{"compound": "Ba4Nb2O9", "space_group": "P63/m", "system": "(0001) surface", "method": "DFT-r2SCAN", "surface ionization energy [eV]": 3.40}
{"compound": "(001) LaSb3S6 surface", "space_group": "P2_1/m", "method": "r2SCAN+rVV10", "surface ionization energy [eV]": 6.18}
{"compound": "(110) Ba4HfAs4 surface", "space_group": "P4_2/nmc", "system": "2 Ba termination above 2 As, from the bulk band edges", "method": "r2SCAN+rVV10", "surface ionization energy [eV]": 3.16}
{"compound": "(33-1) CdZn2Se3 surface", "space_group": "Cc", "system": "CdZn2Se3 termination above CdZn2Se3, from the bulk band edges", "method": "DFT-HSE06", "surface ionization energy [eV]": 6.23}
{"compound": "Mg2ZnN2", "space_group": "I4/mmm", "system": "(110) surface, 6.6 Å film", "method": "DFT-PBEsol", "surface ionization energy [eV]": 4.44}
{"compound": "(11-20) ordered HgSe0.25S0.75 surface", "space_group": "R3m", "method": "DFT-r2SCAN", "surface ionization energy [eV]": 5.69}
{"compound": "(010) Si5CGe4 surface", "space_group": "Cm", "system": "slab thickness = 3.7 Å", "method": "DFT-r2SCAN", "surface ionization energy [eV]": 5.30}
{"compound": "As2S5", "space_group": "P21/c", "system": "(10-2) surface", "method": "r2SCAN+rVV10", "surface ionization energy [eV]": 5.73}
{"compound": "C14H12CdN8S2", "space_group": "P-1", "system": "(001) surface, ending in H over N, from the bulk band edges", "method": "DFT-HSE06", "surface ionization energy [eV]": 6.43}
{"compound": "(110) Sr2Zr3O8 surface", "space_group": "C2/m", "system": "slab thickness = 11.2 Å", "method": "DFT-PBEsol", "surface ionization energy [eV]": 5.63}
{"compound": "(010) Ba4Ga2O7 surface", "space_group": "P2_1/c", "system": "Ba termination above Ba2O, from the bulk band edges", "method": "DFT-r2SCAN", "surface ionization energy [eV]": 3.90}
{"compound": "(001) CsC2O2 surface", "space_group": "C2/m", "system": "Cs termination above 2 O, from the bulk band edges", "method": "DFT-HSE06", "surface ionization energy [eV]": 4.67}
{"compound": "LiCl", "space_group": "P42/mnm", "system": "(100) surface, 13.1 Å film", "method": "DFT (LDA)", "surface ionization energy [eV]": 7.70}
{"compound": "(001) Tl2Se3 surface", "space_group": "C2/c", "system": "Se termination above Tl, from the bulk band edges", "method": "r2SCAN+rVV10", "surface ionization energy [eV]": 4.46}
{"compound": "(103) stannite-type Cu2MnSnSe4 surface", "system": "Se termination above Mn, from the bulk band edges", "method": "DFT-HSE06", "surface ionization energy [eV]": 6.01}
{"compound": "Ba2Sc2O5", "space_group": "Pbam", "system": "(110) surface, ending in O over BaSc, from the bulk band edges", "method": "DFT-r2SCAN", "surface ionization energy [eV]": 4.43}
{"compound": "Na2ZnS2", "space_group": "Ibam", "system": "(110) surface, ending in Na over S, from the bulk band edges", "method": "DFT-HSE06", "surface ionization energy [eV]": 4.54}
{"compound": "(110) B2PAs surface", "space_group": "I-42d", "system": "slab thickness = 9.8 Å", "method": "DFT-HSE06", "surface ionization energy [eV]": 5.89}
{"compound": "(311) SrSn(PO4)2 surface", "space_group": "C2/c", "system": "half a layer of O termination above half a layer of O and O, from the bulk band edges", "method": "DFT-r2SCAN", "surface ionization energy [eV]": 8.26}
{"compound": "(10-1) MnSO3·3H2O surface", "space_group": "P2_1/c", "system": "H (out of OH) termination above OH, OH, S, O (out of OH), H, O, Mn, OH2, O, O, OH2, Mn, O, H, OH, S, OH, OH, OH, OH, S, OH and H, from the bulk band edges", "method": "DFT-HSE06", "surface ionization energy [eV]": 6.80}
{"compound": "(11-2) low-temperature monoclinic BaBiO3 surface", "space_group": "P2_1/c", "method": "DFT-r2SCAN", "surface ionization energy [eV]": 5.00}
{"compound": "(100) Hg2ZnS3 surface", "space_group": "Cmc2_1", "system": "slab thickness = 12.1 Å", "method": "PBEsol+SOC", "surface ionization energy [eV]": 5.72}
{"compound": "AgZn2GaSe4", "space_group": "I-42m", "system": "(001) surface, ending in half a plane of Zn over 2 Se, from the bulk band edges", "method": "DFT-HSE06", "surface ionization energy [eV]": 5.87}
{"compound": "(011) Ba3MgGeN4 surface", "space_group": "Pnna", "system": "half a layer of MgN2 termination above Ba, from the bulk band edges", "method": "DFT-r2SCAN", "surface ionization energy [eV]": 2.60}